Crystal  Space group  Method  Volume of the conventional unit cell [Å³]  Number of atoms in the cell
tetragonal BaSrGe2O6  #123  rigid-ion Morse (force field)  116.2  10